Simulation summary

With r2SCAN+rVV10, we obtain for Ba3Mg2Bi4 (space group C2/m, No. 12) a density of 6.48 g/cm³, an energy above competing phases of 3 meV/atom, a cohesive energy of 3.19 eV/atom and a states at Fermi level of 0.13 per eV per atom.
Calculations on ordered Mg0.8Zn0.2Se (space group R3m, No. 160) with r2SCAN+rVV10 shifted to the HSE06 gap yield an onset of direct absorption at 1 per μm of 3.08 eV, a calculated onset above band gap of 0.02 eV, an onset of direct absorption at 10 per μm of 4.46 eV, a direct absorption at 589 nm of 0.00 per μm and an efficiency of an ideal solar cell 0.5 μm thick by direct absorption of 3.7 %.
Calculations on a HgF2(100)/MnSe(100) heterostructure with r2SCAN+rVV10 with HSE06 band edges yield a valence offset (film less substrate) of -1.97 eV and a conduction offset (film less substrate) of -1.68 eV.
Calculations on electron transport in K2NiF4-type Ca2SiO4 with HSE06 + spin-orbit coupling yield a Seebeck coefficient at 300 K (doping 1e+18 per cm³) of -429 μV/K, a Seebeck coefficient at 300 K (doping 1e+19 per cm³) of -236 μV/K and a Seebeck coefficient at 300 K (doping 1e+20 per cm³) of -81 μV/K.
With optPBE-vdW, we obtain for MnS2 (space group P6_3mc, No. 186) (-3.6% biaxial strain in the (0001) plane) a net magnetic moment of 0.9 μB per atom.
Calculations on Na2Ti2As2O (space group I4/mmm, No. 139) with optB86b-vdW yield a formation energy of -1.3 eV per atom.
Calculations on MgPd2Ga2 (space group P4/mbm, No. 127) with DFT-r2SCAN yield a field gradient Vzz (Mg) of 2.68 ×10²¹ V/m², a field gradient's asymmetry (Mg) of 0.00, a quadrupole coupling size (Mg) of 12.9 MHz, a highest NQR line (Mg) of 3.87 MHz, a field gradient Vzz (Pd) of 4.07 ×10²¹ V/m² and a field gradient's asymmetry (Pd) of 0.17.
Calculations on Al2SiTe(110) surface (space group I-42d, No. 122) with r2SCAN+rVV10 yield a surface ionization energy of 5.1 eV.